Calculated properties

According to RPBE, Zr2Ge3 (Pmmn) (slab: large) (remark: +0.61 eV on another face) has an E_ads(H) − E_ads(OH) (RPBE) of 0.84 eV.
According to r2SCAN, Hf₂Pt₃Cu (P4mm) has a V_zz at the Cu nucleus of -2.33 ×10²¹ V/m², a quadrupole asymmetry parameter for copper of 0.00, a Cu quadrupolar coupling magnitude of 12.4 MHz and a maximum copper nuclear quadrupole resonance (NQR) frequency of 6.20 MHz.